Calculated properties

With HSEsol+SOC, we obtain for RhMo2Nb3 (P4/mmm, #123) a density of states N(E) averaged over approximately E_F ± 0.2 eV of 0.451 states/eV per atom. Calculations on Co2GeP (P21/c) with r2SCAN yield a number of 3d electrons per cobalt atom in filled states of 8.0, a DOS-weighted average of E − E_F over occupied Co 3d states of -2.29 eV, a number of 4s electrons per germanium atom in filled states of 1.5, a DOS-weighted average of E − E_F over occupied Ge 4s states of -9.19 eV, a number of 4p electrons per germanium atom in filled states of 2.8 and a DOS-weighted average of E − E_F over occupied Ge 4p states of -4.26 eV. Calculations on Cd5PbTe2S4 (P1, #1) with LDA yield a hole conductivity effective mass (directional harmonic mean) of 0.799 mₑ. With r²SCAN+U and HSE06, we obtain for MnSe3O9 (Cc, #9) a static dielectric constant of 7.7.